* Ba3Nb2O2(PO4)4 (P-1), N on O's site, site 2i at 0.05 0.19 0.22: r2SCAN with HSE06 band edges ZPL of the conduction-band-to-defect transition (initial charge state 0) 2.86 eV, E_rel (e⁻ capture at q = 0) 1.41 eV, mean phonon energy Eph for capture of an electron by the 0 charge state 74 meV, Huang–Rhys factor S (lower bound, electron capture, q = 0) 19.0, classical nonradiative multiphonon (NMP) barrier for electron capture in charge state 0 0.37 eV, luminescence band maximum for radiative capture of an electron by the defect with charge 0 1.45 eV
* InHfSbO₆ (P3̄1c, no. 163), T = 600 K: r2SCAN cubic-to-harmonic force ratio in percent at classical thermal displacements 19, percent 4-phonon contribution to τ⁻¹ of heat-carrying phonons 7, coherence contribution to lattice thermal conductivity in percent 11
* La₃FeO₇(001) surface (Cmcm, no. 63), terminated by a half-occupied layer of LaFe over 2 O, from the bulk band edges: HSE06 surface ionization potential 6.40 eV
* Sc₄PdCuGa₂ (R3̄m, no. 166): r2SCAN shear modulus 38.0 GPa, E-modulus 101 GPa, Poisson's ratio ν 0.33, mass per unit volume 5.60 g/cm^3, B 96.9 GPa, Ranganathan–Ostoja-Starzewski anisotropy index 1.7
* Mg₃NiPt₂ (Cmmm, no. 65): r2SCAN L* value 83, CIELAB red-green coordinate a* 0.00, b* coordinate in CIELAB colour space 1, C* (CIELAB color) 1
* CaIn₂SnO₆ (R3, no. 146): r2SCAN electron band mass 0.27 m0
* Tl2FePd3S6 (P-3m1): r2SCAN average spin moment per Fe atom including induced moments 2 μB
* InGaZnO₄ (P2/m, no. 10), complex formed by Sn replacing Ga and an In-site vacancy (Sn_Ga–V_In), compositionally ordered alloy: r2SCAN (remark: Sn_Ga–v_In(-1) can rearrange into a lower defect; Sn_Ga–v_In can rearrange into a lower defect) binding energy Eb (energy cost of separating the pair) for Sn_Ga (q = +1) + V_In (q = -2) ⇌ (Sn_Ga-V_In) (q = -1) 0.71 eV
* Na₃LiAg₄Cl₈ (R3̄m, no. 166): r2SCAN shifted to the HSE06 gap zero-frequency electronic refractive index 1.80, optical permittivity ε_opt 3.25, index of refraction at 589 nm 1.83, double refraction at long wavelengths 0.002, birefringence Δn at 589 nm 0.002, Vd 39
* Zn₃V₄(PO₄)₆ (P1̄, no. 2): r2SCAN+U largest on-site spin moment (sphere-integrated) 1.51 μB
* ThFe₂GeC (Cmcm, no. 63), double counting: fixed, bands: r2scan, kelvin: 600: r2SCAN+DMFT at 600 K with a fixed double counting magnetic-ion character at the poorer band edge in DMFT, set to 0 if gapless or if a wide band determines the gap 0.00 %
* Ta₆Ga₅ (P6₃/mmc, no. 194): r2SCAN cell volume per atom 16.9 Å^3/atom
* Sr₃InGe₃ (C2/m, no. 12): r2SCAN plasma frequency 1.10 eV, r.m.s. Fermi speed 2.80 ×10⁵ m/s, product of resistivity and mean free path 130 ×10⁻¹⁶ Ω m², ħω_p,min 0.90 eV, max. plasma freq. 1.39 eV, ρλ product along the best axis 92.8 ×10⁻¹⁶ Ω m²
* CaAuF₄ (I4/mcm, no. 140): r2SCAN bulk modulus B 82 GPa
* LaCu₄Al₆ (P6̄m2, no. 187): r2SCAN Im ε_inter at ħω = 3 eV 18, Im ε_inter at ħω = 5 eV 6.5
* bilayer with MoTeS on top of W₀.₅Mo₀.₅S₂: r2SCAN+rVV10 with HSE06 band edges CBO (top layer relative to the bottom layer) -0.702 eV